CoTi2O5 (Cmcm) by r2SCAN+U => Λ_50 (r2SCAN+U phonon BTE, 300 K) 56.6 nm, Γ_4ph/Γ_total of heat-carrying phonons at 300 K (r2SCAN+U, BTE) 8.0 %